First-principles data

crystal	space group	theory	result
MgNi10P3	Fm-3m	r²SCAN	3d orbital population per Ni atom (occupied states) 8.9; barycentre of the filled part of the Ni 3d band referenced to the Fermi energy -2.07 eV; 3p orbital population per P atom (occupied states) 3.8; barycentre of the filled part of the P 3p band referenced to the Fermi energy -5.88 eV
Sc2ZnIn	Fm-3m	r²SCAN	5p orbital population per In atom (occupied states) 3.0; barycentre of the filled part of the In 5p band referenced to the Fermi energy -2.36 eV
LiCrSnF6	P312	r²SCAN+U	3d orbital population per Cr atom (occupied states) 3.9; normalized first moment of the occupied Cr 3d projected density of states about the VBM -2.70 eV; 5s orbital population per Sn atom (occupied states) 1.9; normalized first moment of the occupied Sn 5s projected density of states about the VBM -3.35 eV; 5p orbital population per Sn atom (occupied states) 0.6; normalized first moment of the occupied Sn 5p projected density of states about the VBM -5.17 eV
Na5Cr(PO4)2F2	P-3	r²SCAN+U	3d orbital population per Cr atom (occupied states) 4.0; normalized first moment of the occupied Cr 3d projected density of states about the VBM -2.33 eV; 3p orbital population per P atom (occupied states) 1.1; normalized first moment of the occupied P 3p projected density of states about the VBM -5.24 eV; 2p orbital population per O atom (occupied states) 5.1; normalized first moment of the occupied O 2p projected density of states about the VBM -3.01 eV
Cs3Eu2Cl9	P-3m1	r²SCAN+rVV10	5p orbital population per Cs atom (occupied states) 6.0; normalized first moment of the occupied Cs 5p projected density of states about the VBM -6.19 eV; 5d orbital population per Eu atom (occupied states) 1.8; 4f orbital population per Eu atom (occupied states) 6.3; normalized first moment of the occupied Eu 4f projected density of states about the VBM -1.10 eV; 3p orbital population per Cl atom (occupied states) 5.5
Ca4In5Ga2	P2/m	r²SCAN	5s orbital population per In atom (occupied states) 1.3; barycentre of the filled part of the In 5s band referenced to the Fermi energy -5.30 eV; 5p orbital population per In atom (occupied states) 2.4; barycentre of the filled part of the In 5p band referenced to the Fermi energy -2.19 eV; 4s orbital population per Ga atom (occupied states) 1.3; barycentre of the filled part of the Ga 4s band referenced to the Fermi energy -6.22 eV
Ca4LaSe5	I4/mmm	r²SCAN+rVV10	5d orbital population per La atom (occupied states) 2.2; 4f orbital population per La atom (occupied states) 0.2; barycentre of the filled part of the La 4f band referenced to the Fermi energy -3.17 eV; 4p orbital population per Se atom (occupied states) 5.2; barycentre of the filled part of the Se 4p band referenced to the Fermi energy -4.15 eV
Li2Cr3PaN6	C2/m	r²SCAN	2p orbital population per N atom (occupied states) 4.0; barycentre of the filled part of the N 2p band referenced to the Fermi energy -3.45 eV